Simulation summary

Bi$_{2}$MnHfO$_{6}$ [R3] by r2SCAN+U => average volume per atom 14.1 Å^3/atom
PoSe$_{3}$ [P$\bar{3}$m1] by optB86b-vdW => average volume per atom 27.4 Å^3/atom
Al$_{2}$TeO$_{6}$ [P$\bar{3}$1m], -1.5% biaxial strain in the (11-20) plane by DFT (r2SCAN) => average volume per atom 9.0 Å^3/atom
HfTiMnPt [P4mm] by hybrid DFT (HSE06) => average volume per atom 15.6 Å^3/atom
NiPt$_{3}$Si$_{4}$ [P2$_{1}$/m] by DFT-PBEsol => average volume per atom 14.2 Å^3/atom
LaZnIn$_{5}$ [P4/mmm] by DFT (r2SCAN) => average volume per atom 25.7 Å^3/atom
ordered MgBr$_{0.5}$I$_{1.5}$ [Pm] by HSE06+D3 => average volume per atom 33.5 Å^3/atom
Ti2V2Mn [I4/mmm] by hybrid DFT (HSE06) => average volume per atom 14.1 Å^3/atom
TaFe$_{7}$C [Cmmm] by DFT (r2SCAN) => average volume per atom 12.0 Å^3/atom
TiNi2Ru [P4/mmm] by DFT (r2SCAN) => average volume per atom 12.4 Å^3/atom
Ti6NbN7 [R-3], no spin by DFT (r2SCAN) => average volume per atom 9.7 Å^3/atom
PbHfN$_{2}$O$_{8}$ [P$\bar{3}$] by MACE-MPA-0 (machine-learned potential) => average volume per atom 12.2 Å^3/atom